Computed values

Within DFT-PBEsol, B1 KBr is found to have a volume of the unit cell of 281.8 Å³, a number of formula units Z of 4 and a volume per atom of 35.22 Å³.
RaTiSi3O9 [P-6c2] was studied in DFT (r2SCAN), where its volume of the unit cell (28 atoms) equals 383.0 Å³.
Within DFT-PBE, AlAg [C2/m] is found to have a cell volume (Z = 4) of 135.9 Å³ and a volume per atom of 16.99 Å³.
Within DFT (r2SCAN), Na5Al3F14 [P4/mnc] is found to have a conventional cell volume of 501.6 Å³ and a number of atoms in the cell of 44.